In4AsP3 (P-43m, no. 215); DFT (r2SCAN); thermal-expansion term (dE_g/dT)_TE at 300 K: -0.08 meV/K; implicit (lattice dilation) part of the zero-point bandgap correction: -23 meV; thermal expansion (TE) correction to the static-lattice bandgap at 300 K: -34 meV
cesium silver selenide CsAgSe4 (P212121, no. 19); DFT (r2SCAN); thermal-expansion term (dE_g/dT)_TE at 300 K: 0.04 meV/K; implicit (lattice dilation) part of the zero-point bandgap correction: 2 meV; thermal expansion (TE) correction to the static-lattice bandgap at 300 K: 13 meV
takedaite (tricalcium borate); DFT (r2SCAN); thermal-expansion term (dE_g/dT)_TE at 300 K: -0.33 meV/K; implicit (lattice dilation) part of the zero-point bandgap correction: -62 meV; thermal expansion (TE) correction to the static-lattice bandgap at 300 K: -127 meV